When Al2 Au1 La1 Pd1 (P4/nmm, No. 129) is calculated with r2SCAN, the worst-axis resistivity scaling figure of merit ρ0 × λ is 22.1 ×10⁻¹⁶ Ω m².

We ran r2SCAN on Au12 Cu1 Pd3 (P4/mmm, No. 123) and found that its worst-axis resistivity scaling figure of merit ρ0 × λ is 10.7 ×10⁻¹⁶ Ω m².

When Bi6 Pt1 Rh1 (C2/m, No. 12) is calculated with r2SCAN+rVV10, the worst-axis resistivity scaling figure of merit ρ0 × λ is 30.5 ×10⁻¹⁶ Ω m².

When Au1 Cu2 Si1 (Pnma, No. 62) is calculated with r2SCAN, the worst-axis resistivity scaling figure of merit ρ0 × λ is 16.9 ×10⁻¹⁶ Ω m².